* Zr<sub>2</sub>Mo<sub>2</sub>InTe<sub>8</sub> (space group Imm2, no. 44): DFT-PBE unit cell volume 754.8 Å³, number of atoms in the cell 26
* SrRh<sub>2</sub>Ge<sub>2</sub> (space group I4/mmm, no. 139): DFT (r2SCAN) unit cell volume (10 atoms) 190.7 Å³
* Ba<sub>6</sub>AuP<sub>3</sub> (space group P2<sub>1</sub>/m, no. 11): r²SCAN+rVV10 unit cell volume (Z = 2) 771.2 Å³
* CoSi<sub>2</sub> (space group I4/mmm, no. 139): SevenNet-l3i5 (machine-learned potential) (remark: doubtful: it relaxed to a cell whose proportions differ from the given one's by over 8%) unit cell volume 68.19 Å³, number of atoms in the cell 6
* Ca<sub>2</sub>PtAu (space group P4/mmm, no. 123): WC unit cell volume 87.04 Å³, number of atoms in the cell 4, volume per atom 21.76 Å³
* SbFe<sub>3</sub>F<sub>12</sub> (space group Im-3m, no. 229): PBE+U unit cell volume 526.1 Å³, number of formula units Z 2
* Sr<sub>2</sub>Pd<sub>3</sub>Ge (space group R-3m, no. 166): DFT (r2SCAN) unit cell volume (hexagonal axes, 18 atoms) 366.2 Å³, volume per atom 20.35 Å³
* YCl (space group P6<sub>3</sub>mc, no. 186): r²SCAN+D3(BJ) unit cell volume (4 atoms) 103.5 Å³
* BaPtTe (space group I41md): SCAN+rVV10 unit cell volume (12 atoms) 337.8 Å³
* Cu<sub>2</sub>CdSiSe<sub>2</sub>Te<sub>2</sub> (space group Fmm2, no. 42): DFT (r2SCAN) unit cell volume 805.1 Å³, number of formula units Z 4
* Cd3Br5Cl (space group Cm): DFT (LDA) unit cell volume 458.3 Å³, number of atoms in the cell 18
* KCaNb<sub>2</sub>O<sub>6</sub>F (space group Imma, no. 74): DFT (r2SCAN) unit cell volume (44 atoms) 588.3 Å³